Computed values

1. Mn3GeCl8 [R-3m, no. 166]: r2SCAN+U+rVV10 mean Bader basin volume (Mn) 11.4 Å³, mean Bader basin volume (Ge) 15.9 Å³, mean Bader basin volume (Cl) 28.9 Å³
2. Cm2CF2 [P-3m1, no. 164]: r2SCAN meta-GGA mean Bader basin volume (Cm) 18.6 Å³, mean Bader basin volume (C) 18.5 Å³, mean Bader basin volume (F) 12.9 Å³
3. Ga2Au3Ca3 [Cmcm, no. 63]: r2SCAN meta-GGA mean Bader basin volume (Ca) 14.6 Å³, mean Bader basin volume (Au) 32.5 Å³, mean Bader basin volume (Ga) 19.9 Å³
4. Co2CaGe2 [P4/nmm, no. 129]: r2SCAN meta-GGA mean Bader basin volume (Ca) 12.8 Å³, mean Bader basin volume (Co) 15.0 Å³, mean Bader basin volume (Ge) 18.7 Å³
5. C10H18N4O2 [P21212, no. 18]: r2SCAN+rVV10 mean Bader basin volume (C) 7.3 Å³, mean Bader basin volume (H) 5.7 Å³, mean Bader basin volume (O) 18.6 Å³, mean Bader basin volume (N) 12.0 Å³
6. gold [R-3m, no. 166]: r2SCAN meta-GGA mean Bader basin volume (Au) 17.5 Å³
7. AuLa2N [Pnma, no. 62]: r2SCAN+rVV10 mean Bader basin volume (La) 23.1 Å³, mean Bader basin volume (Au) 37.3 Å³, mean Bader basin volume (N) 17.3 Å³
8. NbHfAs [Pnma, no. 62]: r2SCAN meta-GGA mean Bader basin volume (Hf) 15.5 Å³, mean Bader basin volume (Nb) 17.2 Å³, mean Bader basin volume (As) 21.0 Å³